Computed values

Formula	Space group	Functional	Result
Sr₃Mg₂P₄	C2/m, no. 12	r2SCAN	average Sr Bader charge 1.44 e; average Mg Bader charge 1.59 e; average P Bader charge -1.87 e
SrMg₃SnN₄	I4₁/a, no. 88	r2SCAN	average Sr Bader charge 1.52 e; average Mg Bader charge 1.68 e; average Sn Bader charge 1.81 e; average N Bader charge -2.09 e